Cd$_{3}$MgSeTe$_{3}$ (R3m, rhombohedral) | HSE06 | computed E$_{g}$: 1.34 eV